DFT results

Crystal, Symmetry, System, Theory, Remark, Calculated band gap [eV], experiment
Zn3ScGaO6, No. 160, -, HSE, -, 3.41, -
LiRuAs2O6, R3, -, r²SCAN, not the ground state; doubtful, 0.90, -
La2Au3Al4Ge, No. 115, -, HSE, -, 0.00, -
Tl2Mg3Br8, No. 12, -, HSE, -, 4.61, -
Hf2Zr2S5Te3, Pm, "sheet, 2 layers", r²SCAN+D3(BJ), -, 0.00, -
SrV4S7, No. 14, -, HSE, -, 0.99, -
Rb2CaCdCl6, No. 225, -, r²SCAN+rVV10, -, 4.93, -
PdSn, -, "(110) slab, thickness ~10 Å, Ge replacing the outermost Sn atoms", HISS, -, 0.00, -
Fr2P2S6, No. 71, -, HSE, -, 2.98, -
Li2Cr2PaO7, No. 8, -, HSE, -, 1.64, -
NaLi3Rh2O6, No. 12, -, HSE, -, 0.95, -
ZrSe3, No. 63, at a pressure of 4.5 GPa, HSE06+D3(BJ), doubtful, 0.48, "ZrSe3 (ZrSe3 type, P21/m) at ambient pressure: optical gap 1.25 eV"
C18H26CuN4O4, No. 2, -, HSE, -, 3.72, -
Sr6AlMo3O14, No. 5, -, HSE, -, 1.27, -
K3Tl3PbO8, R-3m, -, HSE, -, 2.18, -
Ca2NbVO6, No. 14, -, r²SCAN+U, -, 1.06, -
Sr4TaO6, P4/mmm, -, r²SCAN, -, 0.00, -
coesite (SiO2), -, -, GW (G0W0 from r²SCAN), -, 8.99, SiO2 (amorphous): band gap 8.8 eV (photoconductivity threshold taken as the gap)
SrYAgS3, No. 63, -, HSE, -, 2.67, -
YCuHfS4, Imma, -, HSE, -, 0.99, -
ordered AlP0.4As0.6, No. 44, -, r²SCAN0, -, 2.89, -
Na2La2PaSe6, No. 12, -, HSE, -, 2.06, -
Sr5N2SeS, No. 8, -, DD-r²SCANH, -, 1.97, -
MgPdCuZn, F-43m, -, r²SCAN, -, 0.00, -
CsVF3, No. 160, -, r²SCAN+U, -, 3.65, -
W4Re3Ru, No. 229, -, HSE, -, 0.00, -
Ga3GeCN3, Pm, -, HSE12, -, 3.64, -
Li2CaCl2Br2, No. 65, -, HSE, -, 6.00, -
Pb3SnSeSTe2, No. 8, -, HSE, -, 0.91, -
MgZn3S2Se2, No. 5, -, HSE, -, 3.09, -
CaYIrAg, No. 99, -, r²SCAN, -, 0.00, -
Y6MgSi2Se14, No. 143, -, HSE, -, 2.74, -